Simulation summary

Y₁₃Mg₂ in P1̄ was studied in r²SCAN, where its volume of the unit cell (Z = 1) equals 480.5 Å³. Within r²SCAN, Cd₂SeTe in R3̄m is found to have a volume of the unit cell (hexagonal axes) of 306.2 Å³ and a number of formula units Z of 3. Within GGA-PBEsol, MgHg₂Zn₂Te₅ in R3m is found to have a volume of the unit cell (hexagonal axes) of 1899 Å³ and a number of formula units Z of 6. LuMn2Si2 in I4/mmm was studied in HSE (remark: doubtful), where its volume of the unit cell (10 atoms) equals 173.6 Å³ and its volume per atom equals 17.36 Å³. Zr2(PO4)2(SeO4) in Pc was studied in r2SCAN+rVV10, where its volume of the unit cell (Z = 4) equals 993.5 Å³ and its volume per atom equals 14.61 Å³. MnCo4Ni3 in P-4m2 was studied in PET-OMat-S (machine-learned potential), where its volume of the unit cell (Z = 1) equals 88.55 Å³. Within LAK, InN in P6₃/mmc is found to have a volume of the unit cell of 53.56 Å³, a number of formula units Z of 2 and a volume per atom of 13.39 Å³. Within GGA-PBEsol, V₂MoO₈ in P2 (remark: doubtful: it relaxed to a cell whose proportions differ from the given one's by over 8%) is found to have a volume of the unit cell of 141.4 Å³ and a number of atoms in the cell of 11.